Simulation summary

We ran r²SCAN on Al2O11Se4 [Pc] and found that its computed band gap is 3.67 eV.